r²SCAN+rVV10 predicts that melt-quenched amorphous Si–Hf–La–O–N (13.4 at.% Si, 13 at.% Hf, 11.9 at.% La, 43.8 at.% O and 17.9 at.% N) (remark: a learned potential made the glass; this method failed its lab check; its conductivities tend to be low) has a Allen-Feldman thermal conductivity (100 K) of 0.349 W/(m K), a Allen-Feldman thermal conductivity (150 K) of 0.461 W/(m K), a Allen-Feldman thermal conductivity (200 K) of 0.545 W/(m K), a Allen-Feldman thermal conductivity (250 K) of 0.606 W/(m K), a Allen-Feldman thermal conductivity (400 K) of 0.710 W/(m K) and a Allen-Feldman thermal conductivity (500 K) of 0.744 W/(m K).
r2SCAN meta-GGA gives CaCu4Zn8 (space group I4/mmm) a density of 7.27 g/cm³, an energy above competing phases of 12 meV/atom, a cohesive energy of 2.44 eV/atom and a states at Fermi level of 0.34 per eV per atom.